Simulation summary

r²SCAN+U+rVV10 predicts that ordered MnI₂.₅Cl₀.₅ (space group Pm) has a DOS at E_F with SOC of 0.31 per eV per atom.

r²SCAN+U predicts that NaMnF3 (space group Pnma) has an E_form of -2.97 eV atom⁻¹.

r2SCAN meta-GGA predicts that HfZr₅Ga₃ (space group P6₃/mcm) has a product of resistivity and electron mean free path along the least favourable axis of 20.4 ×10⁻¹⁶ Ω m².

r2SCAN meta-GGA predicts that the neutral Cu vacancy (V_Cu) in NaCuTe (space group P4/nmm) (Cu-rich regime) has a ΔE_f of -0.45 eV.

r²SCAN+rVV10 gives ordered OsTe₀.₇₅Se₁.₂₅ (space group Pm) a magnetization M of 0.00 μB per atom.

r2SCAN meta-GGA predicts that La2AuSn (space group Amm2) has a DOS at E_F of 0.80 per eV per atom.

r²SCAN+SOC predicts that BaAu₂P₄ (space group Fddd) (remark: The undoped crystal's own electrons and holes change the coefficient by 10 μV/K or more up to 10¹⁸ per cm³ at 600 K and up to 10¹⁹ at 900 K, and the second set's often at heavier doping and lower temperature too. Those values hang on the gap, and on giving electrons and holes the same relaxation time. r2SCAN usually makes a gap too narrow. HSE06 gives these bands a gap of 0.74 eV) has an intrinsic charge-carrier density (n_i, 300 K) of 2.7e+15 cm⁻³, an intrinsic charge-carrier density (n_i, 600 K) of 9.8e+17 cm⁻³ and an intrinsic charge-carrier density (n_i, 900 K) of 9.2e+18 cm⁻³.

r²SCAN with HSE06 band edges predicts that the Ge vacancy (V_Ge) in Ca₄GeN₄ (space group P2₁/c) has a (3+/4+) thermodynamic transition level above the valence band edge of 0.60 eV, a (3+/4+) thermodynamic transition level below the conduction band edge of 1.85 eV, a (2+/3+) thermodynamic transition level above the valence band edge of 0.89 eV, a (2+/3+) thermodynamic transition level below the conduction band edge of 1.57 eV, a (+/2+) thermodynamic transition level above the valence band edge of 1.48 eV and a (+/2+) thermodynamic transition level below the conduction band edge of 0.97 eV.

r2SCAN meta-GGA gives Rb₃ScCr₂S₆ (space group C2/m) an average Bader volume of Rb of 25.2 Å^3, an average Bader volume of Sc of 10.2 Å^3, an average Bader volume of Cr of 10.3 Å^3 and an average Bader volume of S of 27.3 Å^3.

r2SCAN meta-GGA predicts that Sc₃SnCN (space group P3̄m1) has a DOS at E_F with SOC of 0.33 per eV per atom.

r2SCAN meta-GGA predicts that PdAu2 (space group R-3m) has a lightness in the CIE L*a*b* color space of 83, an a* coordinate in CIELAB color space of 1, a b* value of 7 and a colour coordinate C* (CIELAB) of 7.

SG4 predicts that BaSrCaSnO (space group Pmm2) (2:2 superlattice) has a mean atomic volume of 26.9 Å^3/atom.